At the DFT (r2SCAN) level, La2Rh3PdSn2 [P3m1] shows a resistivity times mean free path along worst axis of 23.2 ×10⁻¹⁶ Ω m².
At the DFT (r2SCAN) level, RhSb [Pnma] shows a vibrational free energy (50 K) of 26 meV/atom, a vibrational free energy (100 K) of 22 meV/atom, a vibrational free energy (200 K) of 0.0 meV/atom, a vibrational free energy (298 K) of -32 meV/atom, a vibrational free energy (600 K) of -176 meV/atom and a vibrational free energy (1000 K) of -426 meV/atom.
According to r2SCAN+U, NiRbSbF6 [P3] has a nearest neighbours (Ni–F) of 1.96 Å, a nearest neighbours (Sb–F) of 2.08 Å and a nearest neighbours (Rb–F) of 2.78 Å.
According to PET-OMAD-S (machine-learned potential), CdHfO3 (cadmium hafnate) [R-3] (biaxially strained by +2.4% in the (10-10) plane) (remark: without LO-TO splitting) has a highest zone-center phonon of 625 cm-1.
According to DFT (r2SCAN), ZrCu2Zn [Fm-3m] has a reflectance (450 nm) of 40 %, a reflectance (550 nm) of 36 %, a reflectance (633 nm) of 51 % and a reflectance (650 nm) of 52 %.
According to SCAN+rVV10, Ga2Sc6C [Fm-3m] (remark: doubtful: the average over energy may be far from the value at the Fermi level itself, and can even change the other way) has a density of states within about 0.2 eV of the Fermi level of 0.829 states/eV per atom.
At the r2SCAN+rVV10 level, the (10-14) surface plane of α-NaFeO2-type BiKSe2 (terminated by Se over KBi) shows a surface energy of 0.34 J/m2.
At the r2SCAN+U level, LiCoSO5H [P21/c] shows a Neel temperature of 36 K, a mean field temperature of 84 K, a Curie Weiss temperature of -52 K, a magnon bandwidth of 17 meV and a fastest magnon speed of 5.7 km/s.